[r2SCAN+rVV10] Au2SbSe3 (space group P1): magnetic moment = 0.00 μB per formula unit
[r²SCAN] Sr2Bi2Ti2OF2 (space group I4/mmm, No. 139): magnetic moment = 0.00 μB per formula unit
[r²SCAN] magnesium silicide (space group Fm-3m, No. 225): magnetic moment = 0.00 μB per formula unit
[HSE06] Sc2GeS (space group I41/amd): magnetic moment = 0.00 μB per formula unit